Simulation summary

When tetragonal Hf4CoP in No. 124 is calculated with DFT-r2SCAN, the stiffness coefficient c11 is 222 GPa, the stiffness coefficient c12 is 143 GPa, the stiffness coefficient c13 is 90.5 GPa, the stiffness coefficient c33 is 220 GPa, the stiffness coefficient c44 is 64.5 GPa and the stiffness coefficient c66 is 45.8 GPa.
When tetragonal Sc8SnS4 in No. 87 is calculated with DFT-r2SCAN, the stiffness coefficient c11 is 123 GPa, the stiffness coefficient c12 is 63.6 GPa, the stiffness coefficient c13 is 55.9 GPa, the stiffness coefficient c33 is 154 GPa, the stiffness coefficient c44 is 50.5 GPa and the stiffness coefficient c66 is 36.5 GPa.
We ran DFT-r2SCAN on monoclinic ScAu5 in No. 12 and found that its stiffness coefficient c11 is 182 GPa, its stiffness coefficient c12 is 131 GPa, its stiffness coefficient c13 is 111 GPa, its stiffness coefficient c22 is 172 GPa, its stiffness coefficient c23 is 129 GPa and its stiffness coefficient c33 is 147 GPa.
We ran r²SCAN+rVV10 on tetragonal AgGaGeSe4 in No. 82 and found that its stiffness coefficient c11 is 55.0 GPa, its stiffness coefficient c12 is 20.2 GPa, its stiffness coefficient c13 is 34.4 GPa, its stiffness coefficient c33 is 51.2 GPa, its stiffness coefficient c44 is 25.9 GPa and its stiffness coefficient c66 is 19.5 GPa.